Simulation summary

ZnNpF6·3H2O in C2/c by r2SCAN shifted to the HSE06 gap → onset of direct absorption at 1 per μm 3.93 eV, theoretical onset above band gap 0.04 eV, onset of direct absorption at 10 per μm 6.15 eV, direct absorption at 589 nm 0.00 per μm, efficiency of an ideal solar cell 0.5 μm thick by direct absorption 0.0 %